Calculated properties

Task: estimate the r2SCAN result for TlNb3S6 [P-62m].
Answer: difference in reflectivity between polarization directions at a wavelength of 555 nm 13 points

Task: estimate the r2SCAN result for vulcanite CuTe.
Answer: difference in reflectivity between polarization directions at a wavelength of 555 nm 69 points

Q: What does PBEsol give for Cu1 Li1 Sb1 [F-43m, cubic] (wavelength: 555, thickness: 10)?
A: The difference in reflectivity between polarization directions at a wavelength of 555 nm is 0 points.